Calculated properties

Within optB86b-vdW, Y4As3N (space group Pm-3m) is found to have a highest Γ-point phonon frequency of the simulation cell of 243.3 cm⁻¹.
Within DFT (LDA), BiSbTe5 (space group Cm) is found to have a highest Γ-point phonon frequency of the simulation cell of 163.1 cm⁻¹ and an excess enthalpy over a mechanical mixture of C2/m Sb2Te5 and C2/m Bi2Te5 of 0.770 meV atom⁻¹.
Within SevenNet-l3i5+D3(BJ) (machine-learned potential), Ca4MgTe2S3 (space group Imm2) is found to have a highest Γ-point phonon frequency of the simulation cell of 297.9 cm⁻¹.
Within DFT-PBEsol, calcium titanate (space group R3c) is found to have a highest Γ-point phonon frequency of the simulation cell of 814.3 cm⁻¹.